Rb2Os2Mo6O27 (P-3) was studied in r2SCAN+U, where its volume of the conventional unit cell equals 687.1 Å³ and its number of formula units Z equals 1.

GaB2F7 (P1) was studied in r2SCAN+rVV10, where its unit cell volume equals 131.7 Å³ and its number of atoms in the cell equals 10.

NaBiS2 (R-3m) was studied in GGA-PBEsol, where its unit cell volume (hexagonal axes, Z = 3) equals 281.3 Å³.

Within sX-LDA, CaPdAs (P-6m2) is found to have a unit-cell volume (Z = 1) of 61.00 Å³ and a volume per atom of 20.33 Å³.

Within r2SCAN+SOC, Ta3Ge2Sn (P3m1) is found to have a volume of the conventional unit cell (Z = 2) of 253.6 Å³.

Within PET-OMat-S (machine-learned potential), Y3As2Bi (P-3m1) is found to have a cell volume V (12 atoms) of 322.8 Å³.

TiHf2O6 (P-31m) was studied in WC, where its cell volume (9 atoms) equals 102.5 Å³.

Within r2SCAN+rVV10, Sn4As3 (R-3m) is found to have a cell volume V (hexagonal axes, Z = 3) of 523.5 Å³ and a volume per atom of 24.93 Å³.

Co3Pb (Cmcm) was studied in HSE (remark: doubtful), where its cell volume V equals 247.8 Å³ and its number of formula units Z equals 4.

AgCuHgSiS4 (I-4) was studied in PET-MAD-S 1.6 (machine-learned potential), where its unit cell volume (Z = 2) equals 332.1 Å³.

Within vdW-DF3-opt2, Heusler Mn2VGa is found to have a conventional cell volume (Z = 4) of 191.8 Å³ and a volume per atom of 11.99 Å³.

Within MACE-MPA-0 (machine-learned potential), CaBGeP (P4/nmm) is found to have a unit cell volume (8 atoms) of 148.6 Å³.

pyrochlore Y2Mn2O7 was studied in r2SCAN+U, where its unit cell volume (Z = 8) equals 974.2 Å³.

Within LDA, SnS (R3m) is found to have a cell volume (hexagonal axes) of 138.5 Å³, a number of formula units Z of 3 and a volume per atom of 23.09 Å³.

Within GGA-PBE, WMoSi4 (Cmmm) is found to have a conventional cell volume of 163.5 Å³, a number of formula units Z of 2 and a volume per atom of 13.63 Å³.

TiPtSi2 (Pmn2_1) was studied in optB88-vdW, where its unit cell volume equals 125.7 Å³, its number of atoms in the cell equals 8 and its volume per atom equals 15.71 Å³.

zinc-blende GaN (F-43m) was studied in HSE06+D3, where its unit-cell volume equals 89.04 Å³, its number of atoms in the cell equals 8 and its volume per atom equals 11.13 Å³.

Within GGA-PBE, Li6In5Ga (P3m1) is found to have a unit cell volume of 235.6 Å³ and a number of atoms in the cell of 12.

Within r²SCAN, simple cubic BaBiO3 is found to have a cell volume V (Z = 1) of 83.44 Å³.

MoPt2 (Immm) was studied in PET-MAD-S 1.6 (machine-learned potential), where its volume of the conventional unit cell equals 90.86 Å³, its number of atoms in the cell equals 6 and its volume per atom equals 15.14 Å³.

Within PET-OMAD-S (machine-learned potential), In2Ga5N7 (I-4m2) is found to have a cell volume V of 349.3 Å³ and a number of formula units Z of 2.

SiGe3 (P3m1) was studied in CHGNet 0.3.0 (machine-learned potential), where its unit cell volume equals 275.4 Å³ and its number of formula units Z equals 3.

NaAg3In2 (P6mm) was studied in r²SCAN, where its cell volume V (6 atoms) equals 133.6 Å³ and its volume per atom equals 22.27 Å³.

Within GGA-PBE, CuZnH3 (Pm-3m) is found to have a unit-cell volume of 43.80 Å³, a number of formula units Z of 1 and a volume per atom of 8.760 Å³.